DFT results

Compound  Space group  Functional  Result
RePt3  I4/mmm  DFT (LDA)  volume of the conventional unit cell (8 atoms) 115.7 Å³; volume per atom 14.47 Å³
TiIr  Pnma  DFT-r2SCAN  cell volume (Z = 4) 121.1 Å³
SrMgSn  Pnma  DFT-PBE  cell volume 360.0 Å³; number of atoms in the cell 12
K2EuGeSe5  P21/c  optB86b-vdW  cell volume V 1025 Å³; number of formula units Z 4
Rh7Tl  Fm-3m  PET-OMat-S (machine-learned potential)  unit cell volume 478.9 Å³; number of atoms in the cell 32
InGaSbP3  P3m1  DFT-PBEsol  cell volume V 145.2 Å³; number of formula units Z 1
YRhZn4  F-43m  DFT-PBEsol  conventional cell volume (Z = 4) 363.1 Å³
NbRu5CoAl5  I-4m2  PET-OMat-S (machine-learned potential)  unit cell volume (24 atoms) 329.4 Å³; volume per atom 13.73 Å³